Computed values

## O-terminated diamond(100) contacted by platinum
r²SCAN results
interface energy per unit area: 0.66 J/m²

## GaSc3 in P63/mmc
GGA-PBEsol results
density of electronic states g(E) within roughly 0.2 eV on either side of the Fermi level: 1.634 states/eV per atom

## Cu2HfAl in P63/mmc
r²SCAN results
absorptive part ε2 of the interband dielectric function averaged from 800 to 2500 nm: 19

## GaSc3N4 in C2/m
HSE results
calculated energy gap: 1.65 eV